Calculated properties

With HSE06 + SOC, we obtain for p-type carriers in K₂ScSi₄O₁₀F in I4/m a thermoelectric power at 900 K and a carrier density of 1e+18 cm⁻³ of 767 μV/K, a thermoelectric power at 900 K and a carrier density of 1e+19 cm⁻³ of 569 μV/K, a thermoelectric power at 900 K and a carrier density of 1e+20 cm⁻³ of 370 μV/K and a thermoelectric power at 900 K and a carrier density of 1e+21 cm⁻³ of 169 μV/K.

With r2SCAN + SOC, we obtain for negative charge carriers (e⁻) in chalcopyrite zinc tin arsenide (remark: The undoped crystal's own electrons and holes change the coefficient by 10 μV/K or more up to 10¹⁸ per cm³ at 900 K, and the second set's often at heavier doping and lower temperature too. Those values hang on the gap, and on giving electrons and holes the same relaxation time. r2SCAN usually makes a gap too narrow. HSE06 gives these bands a gap of 0.71 eV) a thermoelectric power at 900 K and a carrier density of 1e+18 cm⁻³ of -160 μV/K and a thermoelectric power at 900 K and a carrier density of 1e+19 cm⁻³ of -148 μV/K.

Calculations on negative charge carriers (e⁻) in β-Ba₃Y(BO₃)₃ with r2SCAN + SOC yield a thermoelectric power at 900 K and a carrier density of 1e+18 cm⁻³ of -752 μV/K, a thermoelectric power at 900 K and a carrier density of 1e+19 cm⁻³ of -554 μV/K, a thermoelectric power at 900 K and a carrier density of 1e+20 cm⁻³ of -356 μV/K and a thermoelectric power at 900 K and a carrier density of 1e+21 cm⁻³ of -163 μV/K.

With r2SCAN + SOC, we obtain for holes in LiAsSe2 in Cc (remark: The undoped crystal's own electrons and holes change the coefficient by 10 μV/K or more up to 10¹⁹ per cm³ at 900 K, and the second set's often at heavier doping and lower temperature too. Those values, of which some even have their sign reversed, hang on the gap, and on giving electrons and holes the same relaxation time. r2SCAN usually makes a gap too narrow. HSE06 gives these bands a gap of 1.21 eV) a thermoelectric power at 900 K and a carrier density of 1e+18 cm⁻³ of -71 μV/K, a thermoelectric power at 900 K and a carrier density of 1e+19 cm⁻³ of 510 μV/K, a thermoelectric power at 900 K and a carrier density of 1e+20 cm⁻³ of 355 μV/K and a thermoelectric power at 900 K and a carrier density of 1e+21 cm⁻³ of 175 μV/K.

With r2SCAN + SOC, we obtain for negative charge carriers (e⁻) in mercury tin sulfide (HgSnS) in P3m1 (remark: The undoped crystal's own electrons and holes change the coefficient by 10 μV/K or more up to 10¹⁹ per cm³ at 600 K and up to 10¹⁹ at 900 K, and the second set's often at heavier doping and lower temperature too. Those values hang on the gap, and on giving electrons and holes the same relaxation time. r2SCAN usually makes a gap too narrow. HSE06 gives these bands a gap of 0.62 eV) a thermoelectric power at 900 K and a carrier density of 1e+18 cm⁻³ of -93 μV/K, a thermoelectric power at 900 K and a carrier density of 1e+19 cm⁻³ of -220 μV/K, a thermoelectric power at 900 K and a carrier density of 1e+20 cm⁻³ of -236 μV/K and a thermoelectric power at 900 K and a carrier density of 1e+21 cm⁻³ of -100 μV/K.

With HSE06 + SOC, we obtain for p-type carriers in Cs₃(B₁₂H₁₂)Br in R-3m a thermoelectric power at 900 K and a carrier density of 1e+18 cm⁻³ of 782 μV/K, a thermoelectric power at 900 K and a carrier density of 1e+19 cm⁻³ of 583 μV/K, a thermoelectric power at 900 K and a carrier density of 1e+20 cm⁻³ of 384 μV/K and a thermoelectric power at 900 K and a carrier density of 1e+21 cm⁻³ of 182 μV/K.

With HSE06 + SOC, we obtain for p-type carriers in Ba₂SnSbAs in P2₁/m a thermoelectric power at 900 K and a carrier density of 1e+18 cm⁻³ of -141 μV/K, a thermoelectric power at 900 K and a carrier density of 1e+19 cm⁻³ of -10 μV/K, a thermoelectric power at 900 K and a carrier density of 1e+20 cm⁻³ of 196 μV/K and a thermoelectric power at 900 K and a carrier density of 1e+21 cm⁻³ of 48 μV/K.

With r2SCAN + SOC, we obtain for negative charge carriers (e⁻) in Cd₂Zn₂TeSe₃ in C2 a thermoelectric power at 900 K and a carrier density of 1e+18 cm⁻³ of -362 μV/K, a thermoelectric power at 900 K and a carrier density of 1e+19 cm⁻³ of -179 μV/K and a thermoelectric power at 900 K and a carrier density of 1e+20 cm⁻³ of -63 μV/K.

Calculations on p-type carriers in barium carbonate in R3m with r2SCAN + SOC yield a thermoelectric power at 900 K and a carrier density of 1e+18 cm⁻³ of 793 μV/K, a thermoelectric power at 900 K and a carrier density of 1e+19 cm⁻³ of 594 μV/K, a thermoelectric power at 900 K and a carrier density of 1e+20 cm⁻³ of 397 μV/K and a thermoelectric power at 900 K and a carrier density of 1e+21 cm⁻³ of 205 μV/K.

With HSE06 + SOC, we obtain for p-type carriers in berlinite-type gallium phosphate (remark: The holes are so heavy that they may hop rather than move in bands, which the calculation assumes) a thermoelectric power at 900 K and a carrier density of 1e+18 cm⁻³ of 889 μV/K, a thermoelectric power at 900 K and a carrier density of 1e+19 cm⁻³ of 691 μV/K, a thermoelectric power at 900 K and a carrier density of 1e+20 cm⁻³ of 493 μV/K and a thermoelectric power at 900 K and a carrier density of 1e+21 cm⁻³ of 294 μV/K.

Calculations on electrons in Cu3GaAl2Se6 in C2 with HSE06 + SOC yield a thermoelectric power at 900 K and a carrier density of 1e+18 cm⁻³ of -405 μV/K, a thermoelectric power at 900 K and a carrier density of 1e+19 cm⁻³ of -216 μV/K and a thermoelectric power at 900 K and a carrier density of 1e+20 cm⁻³ of -79 μV/K.

With r2SCAN + SOC, we obtain for p-type carriers in Ga₄AsP₃ in P-43m a thermoelectric power at 900 K and a carrier density of 1e+18 cm⁻³ of 665 μV/K, a thermoelectric power at 900 K and a carrier density of 1e+19 cm⁻³ of 468 μV/K, a thermoelectric power at 900 K and a carrier density of 1e+20 cm⁻³ of 276 μV/K and a thermoelectric power at 900 K and a carrier density of 1e+21 cm⁻³ of 114 μV/K.